First-principles data

hexagonal Zr2Sn in P63/mmc, hexagonal was studied in PBEsol (remark: doubtful), where its density of states N(E) averaged over approximately EF ± 0.2 eV equals 0.393 states/eV per atom.
D022 niobium trialuminide (biaxially strained by -2.4% in the (110) plane, cell otherwise fixed) was studied in r2SCAN, where its density of states N(E) averaged over approximately EF ± 0.2 eV equals 0.139 states/eV per atom, its E_strain equals 21.89 meV per atom and its mean in-plane stress (negative in compression) equals -9.844 GPa.
Within PBEsol, rhombohedral Ba2Au in R-3m, rhombohedral (lattice parameters set to Ba2Pt values) is found to have a density of states N(E) averaged over approximately EF ± 0.2 eV of 0.929 states/eV per atom, a mean Fermi speed of 3.803 10⁵ m/s, a polarization-averaged intraband plasma energy of 3.156 eV, a basal-plane Drude plasma energy ħω_p of 2.970 eV, a Drude plasma frequency for light polarized along c of 3.498 eV and a bulk resistivity × MFP, directional mean of 21.11 10⁻¹⁶ Ω m².
tetragonal Sc3HfCu2 in P4/mmm, tetragonal was studied in LDA, where its density of states N(E) averaged over approximately EF ± 0.2 eV equals 0.898 states/eV per atom.